DFT results

V$_{10}$Si$_6$C (P$\bar{3}$1m) | PET-MAD-S 1.6 (machine-learned potential) (remark: without LO-TO splitting) | highest optical phonon frequency at Γ 602 cm^-1
MgHf$_2$Au$_3$ (P4/mmm), at 10 GPa | PET-OMat-S (machine-learned potential) | volume 18 Å^3/atom
HgMo$_2$Te$_4$ (P$\bar{3}$m1) | r²SCAN+rVV10 | ΔE vs. competing phases 11 meV/atom
SrThBr$_6$ (Pmma), holes in the valence band | HSE06 + SOC | maximum PF/τ at 300 K 4.2 ×10¹⁰ W/(m K² s) | maximum PF/τ at 600 K 9.0 ×10¹⁰ W/(m K² s) | maximum PF/τ at 900 K 12 ×10¹⁰ W/(m K² s)
YVSe$_2$S$_2$ (P$\bar{1}$) | r²SCAN+rVV10 | single-layer thickness (outermost atoms, center to center) 5.46 Å | bulk interlayer spacing 7.02 Å | distance of closest approach between atoms of different layers 3.59 Å
NaFeO2 (Pna21) | r²SCAN+U | average Bader volume of Na 8.9 Å³ | average Bader volume of Fe 10.0 Å³ | average Bader volume of O 17.7 Å³
LaZn2 (Imma), -0.75% biaxial strain in the (010) plane | DFT (PBEsol) | electronic DOS in a window of about ±0.2 eV centered on the Fermi energy 0.787 states/eV per atom | energy relative to the unstrained structure 1.050 meV/atom
Y2Te3 (Immm), (011) surface | r²SCAN+rVV10 | E$_{surf}$ 0.4 J/m2
FrSbCl$_6$ (C2/c) | r²SCAN+rVV10 | principal component of the electric field gradient at the francium site -4.05 ×10²¹ V/m² | EFG asymmetry parameter η at the Fr site 0.17 | principal component of the electric field gradient at the antimony site -1.37 ×10²¹ V/m² | EFG asymmetry parameter η at the Sb site 0.50 | size of the Sb NMR quadrupolar coupling C$_Q$ 18.0 MHz | highest nuclear quadrupole resonance frequency of antimony 5.17 MHz
Sr$_3$CuMnO$_6$ (C2/c) | hybrid DFT (HSE06) | electronic part of the relative permittivity (ε$_{el}$) 4.25 | refractive index (RI) 2.06 | birefringence 0.201 | reflectance in the transparent region below the gap 0.120 | electronic polarizability 18.0 Å³ per formula unit
InGaZnO$_4$ (indium gallium zinc oxide) (P2/m), defect pair of a substitutional Sn impurity at the Ga site and a substitutional Al impurity at the Ga site (SnGa–AlGa), an ordered alloy | hybrid DFT (HSE06) | net magnetic moment of the defect with charge +1 0 Bohr magnetons
Sr$_2$RhAs (P2$_1$/m) | r²SCAN+rVV10 | bulk resistivity times mean free path along the axis where the product is largest 644 ×10⁻¹⁶ Ω m²
rock-salt ScN (Fm-3m), +4.5% uniaxial strain along [111] | HSEsol | calculated smallest direct gap 1.743 eV | energy relative to the unstrained structure 30.72 meV/atom | uniaxial stress (+ tensile, − compressive) 19.93 GPa; vs observed: unstrained ScN (rock-salt, Fm-3m): smallest direct gap = 2.1 eV
Ca$_2$GeO$_4$ (dicalcium germanate) (Pnma), Cd interstitial ($\mathrm{Cd_{i}}$) | r²SCAN, against HSE06's band edges | E$_C$ − E$_D$ 1.72 eV | depth ΔE of the deepest defect level from the closer of E$_c$ and E$_v$ 1.78 eV
LaRh (Cmcm) | PBE+D3 | E$_{form}$ -0.7 eV atom⁻¹; vs observed: formation enthalpy = -113 kJ/mol, or -0.584 eV/atom (298 K, high temperature calorimetry)
Ti$_2$Pd$_2$Sn (R$\bar{3}$m) | DFT (r2SCAN) | average Bader volume of Ti 11.8 Å³ | average Bader volume of Pd 19.6 Å³ | average Bader volume of Sn 20.3 Å³
Ta$_2$V$_3$ (Fmmm), at 4 GPa | DFT (r2SCAN) | longest center-to-vertex distance in the Ta coordination polyhedron 3.326 Å | volume change -1.972 %
Zr3Fe2Ga4 (C2/m) | DFT (r2SCAN) | bulk resistivity times mean free path along the axis where the product is largest 36.8 ×10⁻¹⁶ Ω m²
Ba5B4O10F2 (C2/c) | DFT (r2SCAN) | electronic part of the relative permittivity (ε$_{el}$) 2.93 | ionic contribution to the dielectric constant 9.49 | refractive index (RI) 1.71 | birefringence 0.023 | reflectance in the transparent region below the gap 0.069 | electronic polarizability 29.5 Å³ per formula unit
K$_4$NaPa$_3$Se$_8$ (R$\bar{3}$m) | r²SCAN+rVV10 | calculated E$_g$^SOC 0.00 eV
Pb$_3$SeTe$_2$ (P4/nmm), (100) surface, 11.3 Å film | DFT (PBEsol) | surface electron affinity χ 4.2 eV
CaLaSn$_6$ (P4/mmm) | DFT (r2SCAN) | bulk resistivity times mean free path along the axis where the product is largest 13.4 ×10⁻¹⁶ Ω m²
Fe$_2$Si (diiron silicide) (P$\bar{3}$m1), +1.6% uniaxial strain along [0001], other dimensions held | DFT (PBEsol) | mean nearest-neighbour distance 2.366 Å | shortest Fe–X distance (X in the first shell) 2.347 Å | longest center-to-vertex distance in the Fe coordination polyhedron 2.442 Å
C$_{14}$H$_{15}$FN$_4$O$_4$ (P$\bar{1}$) | r²SCAN+rVV10 | E$_{hull}$ 231 meV/atom | cohesive energy 4.91 eV atom⁻¹ | crystallographic density D$_x$ 1.60 g/cm³